First-principles data

Within r²SCAN, AlPdMg4 (I422, #97) is found to have an absorption cross section per particle volume (C_abs/V) for a small sphere immersed in water, 400 to 700 nm of 15 μm²/μm³ and an absorption cross section per particle volume (C_abs/V) for a small sphere immersed in water, 700 to 1350 nm of 2.4 μm²/μm³.
LaRh2Si2 (P4/nmm) was studied in r²SCAN, where its absorption cross section per particle volume (C_abs/V) for a small sphere immersed in water, 400 to 700 nm equals 20 μm²/μm³ and its absorption cross section per particle volume (C_abs/V) for a small sphere immersed in water, 700 to 1350 nm equals 6.4 μm²/μm³.
Within r²SCAN, Cu4LaSi3 (P4/mmm, #123) is found to have an absorption cross section per particle volume (C_abs/V) for a small sphere immersed in water, 400 to 700 nm of 17 μm²/μm³ and an absorption cross section per particle volume (C_abs/V) for a small sphere immersed in water, 700 to 1350 nm of 8.0 μm²/μm³.
Within r²SCAN, IrHfSr2O6 (Fm-3m, #225) is found to have an absorption cross section per particle volume (C_abs/V) for a small sphere immersed in water, 400 to 700 nm of 0.88 μm²/μm³ and an absorption cross section per particle volume (C_abs/V) for a small sphere immersed in water, 700 to 1350 nm of 2.3 μm²/μm³.
YMg2Pd9 (P4/mmm) was studied in r²SCAN, where its absorption cross section per particle volume (C_abs/V) for a small sphere immersed in water, 400 to 700 nm equals 15 μm²/μm³ and its absorption cross section per particle volume (C_abs/V) for a small sphere immersed in water, 700 to 1350 nm equals 7.2 μm²/μm³.
Within r²SCAN, In2Au2Sc (Pmmn, #59) is found to have an absorption cross section per particle volume (C_abs/V) for a small sphere immersed in water, 400 to 700 nm of 14 μm²/μm³ and an absorption cross section per particle volume (C_abs/V) for a small sphere immersed in water, 700 to 1350 nm of 4.6 μm²/μm³.
Within r²SCAN, Ag3Pd12Mg (P4/mmm, #123) is found to have an absorption cross section per particle volume (C_abs/V) for a small sphere immersed in water, 400 to 700 nm of 19 μm²/μm³ and an absorption cross section per particle volume (C_abs/V) for a small sphere immersed in water, 700 to 1350 nm of 4.2 μm²/μm³.
Zn3Ir2Sr3 (Cmcm, #63) was studied in r²SCAN, where its absorption cross section per particle volume (C_abs/V) for a small sphere immersed in water, 400 to 700 nm equals 18 μm²/μm³ and its absorption cross section per particle volume (C_abs/V) for a small sphere immersed in water, 700 to 1350 nm equals 5.7 μm²/μm³.